According to r2SCAN+rVV10, hydrogen (space group Pa3̄, No. 205) has a volume per atom of 11.9 Å3/atom.
At the r²SCAN level, Ir2SnSb (space group Pmc21) shows an imaginary dielectric function ε2 (interband only) at 0.5 eV of 13, an imaginary dielectric function ε2 (interband only) at 0.75 eV of 15, an imaginary dielectric function ε2 (interband only) at 1 eV of 37, an imaginary dielectric function ε2 (interband only) at 1.25 eV of 31, an imaginary dielectric function ε2 (interband only) at 1.5 eV of 27 and an imaginary dielectric function ε2 (interband only) at 2 eV of 19.
According to r²SCAN, Ca2InGe2 (space group P4/mbm) has a mean Bader charge on calcium atoms of 1.35 e, a mean Bader charge on indium atoms of -0.32 e and a mean Bader charge on germanium atoms of -1.19 e.
According to r²SCAN, PrCo₃Ga₂ (space group P6/mmm, No. 191) (remark: 4f moments left out) has a slope of ln(magnetic moment) vs. ln(volume) of 1.71 and an inverse volume compressibility of 118 GPa.